Computed values

LaY2InN (space group P4/mmm) | PET-OMAD-S (machine-learned potential) | volume 23.3 Å3/atom
Rh2ThGe2 (space group I4/mmm), dilute W solute | DFT-r2SCAN (remark: it replaces Rh) | ΔH_sol at saturation 1.07 eV | volume change of the host lattice 4.5 Å³ per solute atom
TaAl5 (space group P6322) | DFT-r2SCAN | compression modulus 122 GPa
CaSeO4 (space group Cmce), at 300 K | DFT-r2SCAN | lattice thermal conductivity along the a axis 4.1 W m-1 K-1 | κ_lat (b axis) 2.9 W m-1 K-1 | κL,c 4.2 W m-1 K-1
Ag4Mg2Sr3 (space group C2/m) | DFT-r2SCAN | enthalpy of formation -0.24 eV atom⁻¹
Ga2Zn3Ag2 (space group C2/m) | DFT-r2SCAN | unscreened plasma frequency 7.93 eV | √⟨v_F²⟩ 11.3 ×10⁵ m/s | ρλ 9.48 ×10⁻¹⁶ Ω m² | minimum unscreened plasma frequency 5.90 eV | highest plasma frequency ωp in any direction 8.98 eV | ρλ product along the best axis 7.64 ×10⁻¹⁶ Ω m²
InGa5As4 (space group R3m), electrons | r2SCAN with spin–orbit coupling (remark: The undoped crystal's own electrons and holes change the coefficient by 10 μV/K or more up to 10²¹ per cm³ at 300 K, up to 10²¹ at 600 K and up to 10²¹ at 900 K, and the second set's often at heavier doping and lower temperature too. Those values hang on the overlap, and on giving electrons and holes the same relaxation time. r2SCAN can close a real gap. HSE06 gives these bands no gap) | absolute Seebeck coefficient S(T = 600 K) at doping level N = 1e+20 cm⁻³ -7 μV K⁻¹ | absolute Seebeck coefficient S(T = 600 K) at doping level N = 1e+21 cm⁻³ -5 μV K⁻¹
La2NBr2F (space group Ibam), Vac_N | r2SCAN with HSE06 band edges (remark: further charges may be stable) | number of unpaired spins in charge state +3 0.00 | number of unpaired spins in charge state +2 1 | number of unpaired spins in charge state +1 0.00
SnInPt (space group F-43m) | r2SCAN+rVV10 | net magnetic moment μ 0.00 μ_B/atom
ordered Mg0.2Cd0.8Te (space group I-4m2) | derived from AMSET without the carriers' screening of phonons (r2SCAN's bands fitted to HSE06's, with spin-orbit coupling), and from the phonons' Boltzmann equation (r2SCAN+rVV10) | p-type zT_max at 600 K with κ_lat extrapolated from 300 K 0.27
cubic SiP2 | rVV10 | enthalpy of formation -0.07 eV atom⁻¹
ordered Ta0.5Nb1.5SnO6 (space group P1) | DFT-HSE06 | energy of mixing ΔE_mix (reference states: Ta2SnO6 and Nb2SnO6, both in space group C2/c) 0.130 meV per atom